DFT results

Q: What does DFT-PBEsol give for Fe4Co5Al3 (Imm2, #44)?
A: The excess enthalpy over a mechanical mixture of Fm-3m Fe3Al and Fm-3m Co3Al is -122.7 meV atom⁻¹, the ν (Hill average) is 0.290, the polycrystalline longitudinal sound velocity is 6.833 km/s, the S-wave velocity of the polycrystalline material is 3.715 km/s and the Debye temperature from elastic constants is 553.3 K.